Calculations on LiPd₂Sn (space group Fm3̄m) with optB86b-vdW yield a density of states within about 0.2 eV of the Fermi level of 0.402 states/eV per atom and a mean Fermi velocity of 8.621 10⁵ m/s.
Calculations on HfPtPdAu (space group I4̄m2) (in the HfPtPdCu lattice) with PBEsol yield a density of states within about 0.2 eV of the Fermi level of 0.269 states/eV per atom and a mean Fermi velocity of 6.943 10⁵ m/s.
Calculations on BaLaFeTaO₆ (space group I4̄) with r²SCAN (remark: doubtful: the cells may be in different spin or electronic states, so their differences needn't come from the stated change) yield a density of states within about 0.2 eV of the Fermi level of 0.329 states/eV per atom and a largest spin moment on one atom of 3.599 μB.
With r²SCAN, we obtain for V₅OsSi₂ (space group P4̄m2) a density of states within about 0.2 eV of the Fermi level of 0.464 states/eV per atom.